Simulation summary

Within r2SCAN+rVV10, Sb2Se3 (#14) is found to have an effective mass of electrons in the layer plane of 0.45 m_e, a me* (DOS) of 0.50 m_e, a NC (300 K) of 8.7e+18 per cm³, an energy separation to the next conduction band of 0.15 eV, an effective mass of holes of 0.63 m_e and an intralayer hole effective mass of 0.52 m_e.
Within r2SCAN+rVV10, C4H2O4Pb (P21/c) is found to have an effective mass of electrons in the layer plane of 2.1 m_e, a me* (DOS) of 3.1 m_e, a NC (300 K) of 1.4e+20 per cm³, an energy separation to the next conduction band of 0.26 eV, an effective mass of holes of 5.4 m_e and an intralayer hole effective mass of 7.5 m_e.
LiSbBr4 (P2/m) was studied in r2SCAN+rVV10, where its effective mass of electrons in the layer plane equals 0.42 m_e, its me* (DOS) equals 0.74 m_e, its NC (300 K) equals 1.6e+19 per cm³, its energy separation to the next conduction band equals 0.86 eV, its effective mass of holes equals 0.94 m_e and its intralayer hole effective mass equals 0.85 m_e.
ZrTeS4 (#31) was studied in r2SCAN+rVV10, where its effective mass of electrons in the layer plane equals 0.37 m_e, its me* (DOS) equals 0.96 m_e, its NC (300 K) equals 2.4e+19 per cm³, its energy separation to the next conduction band equals 0.00 eV, its effective mass of holes equals 0.63 m_e and its intralayer hole effective mass equals 0.43 m_e.
Tl2UTe2Br2 (#2) was studied in r2SCAN+rVV10, where its effective mass of electrons in the layer plane equals 7.7 m_e, its me* (DOS) equals 8.7 m_e, its NC (300 K) equals 6.5e+20 per cm³, its energy distance to the next-lowest conduction band with the same spin orientation equals 0.00 eV, its effective mass of holes equals 5.3 m_e and its intralayer hole effective mass equals 3.7 m_e.
Within r2SCAN+rVV10, In2SnSe3 (#11) is found to have an effective mass of electrons in the layer plane of 0.43 m_e, a me* (DOS) of 0.76 m_e, a NC (300 K) of 1.7e+19 per cm³, an energy separation to the next conduction band of 0.00 eV, an effective mass of holes of 0.51 m_e and an intralayer hole effective mass of 0.68 m_e.
C30H32Cl2Cu2N6O2S2 (C2/m) was studied in r2SCAN+rVV10, where its effective mass of electrons in the layer plane equals 4.9 m_e, its me* (DOS) equals 9.0 m_e, its NC (300 K) equals 6.8e+20 per cm³, its energy separation to the next conduction band equals 0.00 eV, its effective mass of holes equals 15 m_e and its intralayer hole effective mass equals 10 m_e.
MnBrCl2 (#12) was studied in r2SCAN+U+rVV10, where its effective mass of electrons in the layer plane equals 3.4 m_e, its me* (DOS) equals 3.5 m_e, its NC (300 K) equals 1.7e+20 per cm³, its energy distance to the next-lowest conduction band with the same spin orientation equals 2.63 eV, its effective mass of holes equals 6.6 m_e and its intralayer hole effective mass equals 5.4 m_e.
SrSI (#12) was studied in r2SCAN+rVV10, where its effective mass of electrons in the layer plane equals 2.3 m_e, its me* (DOS) equals 4.2 m_e, its NC (300 K) equals 2.2e+20 per cm³, its energy separation to the next conduction band equals 0.66 eV, its effective mass of holes equals 1.8 m_e and its intralayer hole effective mass equals 2.1 m_e.
Within r2SCAN+rVV10, PtO2(O2) (#12) is found to have an effective mass of electrons in the layer plane of 2.3 m_e, a me* (DOS) of 8.0 m_e, a NC (300 K) of 5.6e+20 per cm³, an energy distance to the next-lowest conduction band with the same spin orientation of 0.02 eV, an effective mass of holes of 4.3 m_e and an intralayer hole effective mass of 2.9 m_e.
Within r2SCAN+rVV10, C8H22I4N2Pb (#14) is found to have an effective mass of electrons in the layer plane of 0.31 m_e, a me* (DOS) of 0.92 m_e, a NC (300 K) of 2.2e+19 per cm³, an energy separation to the next conduction band of 0.27 eV, an effective mass of holes of 0.66 m_e and an intralayer hole effective mass of 0.44 m_e.
In2(SO4)3·5H2O (#2) was studied in r2SCAN+rVV10, where its effective mass of electrons in the layer plane equals 0.67 m_e, its me* (DOS) equals 0.63 m_e, its NC (300 K) equals 1.2e+19 per cm³, its energy separation to the next conduction band equals 0.79 eV, its effective mass of holes equals 20 m_e and its intralayer hole effective mass equals 45 m_e.